First-principles data

Task: estimate the r²SCAN result for LiBa3Nb2O5(BO3)2F in Amm2, #38.
Answer: E_f -3.06 eV per atom

Task: estimate the r2SCAN+U result for the cerium plutonium bromide CePu2Br8 in Cm, #8.
Answer: E_f -2.05 eV per atom

Task: estimate the LDA result for ZrGe2O6 in P-31m, #162.
Answer: E_f -2.59 eV per atom

Q: What does r2SCAN+rVV10 give for C5H5AuClOP in Fdd2, #43?
A: The E_f is -0.19 eV per atom.

Task: estimate the r2SCAN+rVV10 result for ordered Cs0.5Rb0.5EuBi in P4mm, #99.
Answer: E_f -0.83 eV per atom

Q: What does r2SCAN+rVV10 give for the sodium strontium thorium telluride Na2SrThTe4 in P2/m, #10?
A: The E_f is -1.50 eV per atom.

Q: What does r²SCAN give for the francium radium mercury antimonide FrRaHgSb in F-43m, #216?
A: The E_f is -0.65 eV per atom.

Q: What does r2SCAN+SOC give for the potassium barium tin iodide K2BaSnI6 in R3, #146?
A: The E_f is -1.56 eV per atom.